Within r²SCAN+U, BaTi2Nb2O6 (No. 123) is found to have a formation energy per atom of -2.87 eV per atom.
Within r2SCAN meta-GGA, Th2PbC (No. 166) is found to have a mean atoms-in-molecules (AIM) charge on Th of 1.58 e, a mean atoms-in-molecules (AIM) charge on Pb of -0.99 e and a mean atoms-in-molecules (AIM) charge on C of -2.16 e.
CdCrO4 (No. 63) was studied in r2SCAN meta-GGA, where its frequency of the strongest IR mode equals 822 cm-1, its band strength A of the most intense IR absorption equals 1522 km/mol, its total infrared absorption intensity equals 3873 km/mol and its frequency of the highest polar LO mode equals 1017 cm-1.
Cu3Au2Zn4 (C2/m) was studied in r2SCAN meta-GGA, where its real part of the dielectric function at 633 nm equals -12 and its imaginary part of the dielectric function at 633 nm equals 7.1.
Within r²SCAN+rVV10, from the optical spectrum, Ac5GaTe4 (No. 87) is found to have an intraband plasma energy ħω_p of 3.07 eV.
Within r²SCAN+rVV10, K2SeBr6 (No. 128) is found to have an effective mass of electrons of 0.53 mₑ.
Within r²SCAN+U shifted to the HSE06 gap, BiCoPa2O8 (No. 82) is found to have a theoretical onset energy in excess of the band gap E_g of 0.02 eV, a photon energy at which the direct absorption coefficient reaches 10 μm⁻¹ of 3.06 eV, a direct absorption coefficient at 589 nm of 0.78 per μm and an ideal solar cell efficiency for a 0.5 μm thick absorber with direct absorption only of 17.8 %.
Ca2Pt2ZnSn3 (No. 8) was studied in r2SCAN meta-GGA, where its Ca 3d projected DOS at the Fermi level (states/eV per Ca atom) equals 0.29, its Pt 5d projected DOS at the Fermi level (states/eV per Pt atom) equals 0.15, its Zn 3d projected DOS at the Fermi level (states/eV per Zn atom) equals 0.008, its Sn 5s projected DOS at the Fermi level (states/eV per Sn atom) equals 0.039 and its Sn 5p projected DOS at the Fermi level (states/eV per Sn atom) equals 0.30.
Within HSE06 hybrid DFT, In substituting for Zn (next to 4 S) in Mg2Zn2S3Se (R3m) (1 in 8) is found to have a theoretical occupied-unoccupied gap of 0.000 eV.
tetragonal Pd4Se(100) grown on orthorhombic Cu2GeTe3(010) was studied in r²SCAN+rVV10, where its separation work equals 1.79 J/m², its shortest film–substrate distance equals 2.51 Å and its interfacial contact potential equals 0.33 eV.
CaSbSe2F (P4/nmm) was studied in r²SCAN+rVV10, where its Sb 5s PDOS per atom integrated over occupied states equals 1.8, its normalized first moment of the occupied Sb 5s projected density of states about E_F equals -9.24 eV, its Sb 5p PDOS per atom integrated over occupied states equals 2.2, its normalized first moment of the occupied Sb 5p projected density of states about E_F equals -4.12 eV, its Se 4p PDOS per atom integrated over occupied states equals 4.7 and its normalized first moment of the occupied Se 4p projected density of states about E_F equals -2.95 eV.
Within HSE06 hybrid DFT, Se on Si's site next to Sn on Si's site in diamond cubic Si (Fd-3m) is found to have a binding energy (energy released on pairing) for Fermi level at the valence band maximum of 0.34 eV, a binding energy (energy released on pairing) for Fermi level in the middle of the gap of 0.31 eV, a binding energy (energy released on pairing) for Fermi level at the conduction band minimum of 0.23 eV and a binding energy (energy released on pairing) for neutral pair from neutral constituents of 0.23 eV.